Within DFT-r2SCAN, Y2Ge2O7 (yttrium pyrogermanate) (space group C2/m) (-1% (001) biaxial strain) (remark: doubtful: two programs disagree under PBEsol) is found to have a softest optical mode frequency at q = 0 (negative if unstable) of 43.09 cm-1. Within DFT-PBEsol, Sr2GeO4 (strontium orthogermanate) (space group P21/m) is found to have a softest optical mode frequency at q = 0 (negative if unstable) of -39.80 cm-1, an orientationally averaged electronic relative permittivity εr,∞ of 3.333 and a static refractive index n(0) averaged over directions of 1.826. Within WC, damiaoite (PtIn2) (+2.25% strain applied along the [110] axis) is found to have a softest optical mode frequency at q = 0 (negative if unstable) of 128.6 cm-1. Within DFT-PBEsol, Ag2 Mg1 S4 Sn1 (space group P-42m) is found to have a softest optical mode frequency at q = 0 (negative if unstable) of 18.40 cm-1. Within DFT-r2SCAN, Co1 Ge1 Mn2 (space group F-43m) (-1% (001) biaxial strain) (remark: doubtful: the run may have ended in a false, metastable or unconverged electronic or spin state) is found to have a softest optical mode frequency at q = 0 (negative if unstable) of 154.1 cm-1. Within MACE-MPA-0 (machine-learned potential), Heusler Ni2MgSb is found to have a softest optical mode frequency at q = 0 (negative if unstable) of 85.62 cm-1. CuNi3In4 (space group Im-3m) was studied in HSE12, where its softest optical mode frequency at q = 0 (negative if unstable) equals 50.70 cm-1. stannite copper cadmium germanium selenide (space group I-42m) (+1.6% strain applied along the [100] axis) was studied in BEEF-vdW, where its softest optical mode frequency at q = 0 (negative if unstable) equals 43.80 cm-1. Cd5 Mg1 Se2 Te4 (space group P3m1) was studied in PET-OMat-S (machine-learned potential), where its softest optical mode frequency at q = 0 (negative if unstable) equals 18.66 cm-1. Rb6Te2SeS (space group P3) was studied in DFT-r2SCAN, where its softest optical mode frequency at q = 0 (negative if unstable) equals 50.15 cm-1, its orientationally averaged electronic relative permittivity εr,∞ equals 3.521, its static refractive index n(0) averaged over directions equals 1.876 and its optical birefringence (extraordinary minus ordinary) equals 0.083. ordered AlAs0.6Sb0.4 (space group R3m) (with the lattice vectors of Ga5As3Sb2) was studied in DFT-PBEsol, where its softest optical mode frequency at q = 0 (negative if unstable) equals 39.11 cm-1. ZnMoF6 (space group R-3) was studied in DFT-r2SCAN, where its softest optical mode frequency at q = 0 (negative if unstable) equals 115.9 cm-1. Within DFT-PBEsol, ordered Mg0.25Cd0.25Hg0.5Se (space group I-42m) (+0.8% strain applied along the [100] axis) is found to have a softest optical mode frequency at q = 0 (negative if unstable) of 23.37 cm-1. Within PET-OMAD-S (machine-learned potential), Rb2LiIrI6 (space group P-3m1) (at 2 GPa) is found to have a softest optical mode frequency at q = 0 (negative if unstable) of -25.98 cm-1. Within PET-OMat-S (machine-learned potential), Au6 B1 Sn2 (space group Fm-3m) is found to have a softest optical mode frequency at q = 0 (negative if unstable) of 25.66 cm-1. In4 N1 P3 (space group R3m) (ε_biax = +3% in the (0001) plane, all other strains zero) was studied in DFT-PBEsol, where its softest optical mode frequency at q = 0 (negative if unstable) equals 42.64 cm-1. Cd1 Pt1 W1 (space group P4/nmm) was studied in HISS, where its softest optical mode frequency at q = 0 (negative if unstable) equals 23.96 cm-1. defect chalcopyrite ZnGa2Te4 (space group I-4) was studied in DFT-r2SCAN, where its softest optical mode frequency at q = 0 (negative if unstable) equals 61.59 cm-1, its average lattice thermal conductivity at 300 K equals 5.617 W/m·K, its basal-plane (⊥ c) lattice thermal conductivity at T = 300 K equals 5.268 W/m·K, its κL along the c axis at 300 K equals 6.316 W/m·K and its isotropic average of the lattice thermal conductivity tensor at 300 K in the absence of isotopic disorder equals 5.761 W/m·K. Within r2SCAN+rVV10, Br2 Pb2 Te1 (space group R-3m) (with the lattice vectors of Pb2SeBr2) is found to have a softest optical mode frequency at q = 0 (negative if unstable) of 45.83 cm-1. Within DFT-PBEsol, ordered Mg0.5Cd0.5GeAs2 (space group I-4) (pressure: 1 GPa) is found to have a softest optical mode frequency at q = 0 (negative if unstable) of 47.15 cm-1. Within DFT-HSE06, Sb1 Sc1 Se1 (space group P4/nmm) is found to have a softest optical mode frequency at q = 0 (negative if unstable) of 48.67 cm-1. Within DFT-PBEsol, Cu1 Lu1 Se2 (space group P3m1) is found to have a softest optical mode frequency at q = 0 (negative if unstable) of 45.98 cm-1. Within SevenNet-0 (machine-learned potential), Pt7Ni2 (space group P-31m) (+1.6% biaxial strain in the (11-20) plane) is found to have a softest optical mode frequency at q = 0 (negative if unstable) of 39.54 cm-1. γ-CuTi-type TiAg was studied in optB88-vdW, where its softest optical mode frequency at q = 0 (negative if unstable) equals 94.59 cm-1. Co1 Pt5 (space group P-62m) was studied in DFT-PBEsol, where its softest optical mode frequency at q = 0 (negative if unstable) equals 75.62 cm-1. Within DFT-r2SCAN, As1 Ga3 N3 Sb1 (space group P3m1) is found to have a softest optical mode frequency at q = 0 (negative if unstable) of 43.49 cm-1. ordered Ga0.25Al0.75P0.75Sb0.25 (space group Cm) (-1% strain applied along the [010] axis) was studied in DFT-PBEsol, where its softest optical mode frequency at q = 0 (negative if unstable) equals 53.32 cm-1. Within DFT-PBEsol, Hg1 Se1 Sn1 (space group P3m1) is found to have a softest optical mode frequency at q = 0 (negative if unstable) of 70.20 cm-1. Ag2 Cd1 Ge1 S4 (space group I-42m) was studied in DFT-PBEsol, where its softest optical mode frequency at q = 0 (negative if unstable) equals 36.19 cm-1. Pt1 Ta1 (space group P4/nmm) was studied in EAM (force field) (remark: doubtful: it relaxed to a cell whose proportions differ from the given one's by over 8%), where its softest optical mode frequency at q = 0 (negative if unstable) equals 91.41 cm-1. ordered Sc0.4In0.2Al0.4N (space group R3m) was studied in r2SCAN+D3(BJ), where its softest optical mode frequency at q = 0 (negative if unstable) equals 110.2 cm-1, its orientationally averaged electronic relative permittivity εr,∞ equals 7.307, its static refractive index n(0) averaged over directions equals 2.703 and its optical birefringence (extraordinary minus ordinary) equals -0.042. Within DFT-HSE06, ordered Cd0.75Hg0.25S0.5Se0.5 (space group R3m) (sheared by +3.38% between the [0001] and [11-20] axes) is found to have a softest optical mode frequency at q = 0 (negative if unstable) of 23.59 cm-1.